Simulation summary

Compound	Symmetry	Theory	Result
Al4P3Bi	R3m	optB88-vdW	volume of the unit cell (hexagonal axes, Z = 3) 560.1 Å³; volume per atom 23.34 Å³
YScC	#11	r2SCAN+rVV10	cell volume V (Z = 2) 122.5 Å³